Computed values

DFT-r2SCAN predicts that Tl2AcNp3O12 [R-3m] has an energy above hull of 21 meV/atom, a cohesive energy of 5.75 eV/atom, a states at Fermi level of 0.62 per eV per atom, an unenhanced Sommerfeld coefficient of 26.5 mJ/(mol K²), a density of 8.16 g/cm³ and a formation energy with spin-orbit coupling of -2.729 eV/atom.

DFT-r2SCAN gives Fe4PdPt5 [P4/mmm, no. 123] an energy above hull of 3 meV/atom, a cohesive energy of 5.42 eV/atom, a states at Fermi level of 0.63 per eV per atom, an unenhanced Sommerfeld coefficient of 14.9 mJ/(mol K²), a density of 15.31 g/cm³ and a formation energy with spin-orbit coupling of -0.292 eV/atom.